Simulation summary

With r²SCAN+U, we obtain for V4O5F7 (space group P1, no. 1) a stiffness coefficient c11 of 82.7 GPa, a stiffness coefficient c12 of 1.6 GPa, a stiffness coefficient c13 of -9.3 GPa, a stiffness coefficient c22 of 130 GPa, a stiffness coefficient c23 of 42.3 GPa and a stiffness coefficient c33 of 77.3 GPa.
Calculations on YbFe2Al10 (space group Cmcm) with DFT-r2SCAN yield a stiffness coefficient c44 of 77.0 GPa, a stiffness coefficient c55 of 73.6 GPa and a stiffness coefficient c66 of 65.1 GPa.
Calculations on Zr9Zn4O3 (space group P63/mmc) with DFT-r2SCAN yield a stiffness coefficient c11 of 224 GPa, a stiffness coefficient c13 of 80.1 GPa, a stiffness coefficient c33 of 258 GPa and a stiffness coefficient c44 of 64.5 GPa.
Calculations on SrLaAsO (space group Pmc21, no. 26) with r²SCAN+rVV10 (remark: elastically unstable) yield a stiffness coefficient c44 of 22.3 GPa, a stiffness coefficient c55 of 31.1 GPa and a stiffness coefficient c66 of -4.2 GPa.